Q: What does MACE-MPA-0 (machine-learned potential) give for HfTi2MoSi4 (Pmm2)?
A: The conventional cell volume (Z = 1) is 123.0 Å³.

Q: What does r2SCAN+U give for Cs₂CaCoO₄ (I-4)?
A: The conventional cell volume is 327.7 Å³ and the number of atoms in the cell is 16.

Q: What does HSE06 hybrid DFT give for FeF₄ (P2₁/c)?
A: The conventional cell volume is 145.8 Å³ and the number of atoms in the cell is 10.

Task: estimate the GFN1-xTB (tight binding) result for W6CdPbSe6 (P-6).
Answer: conventional cell volume (Z = 1) 291.9 Å³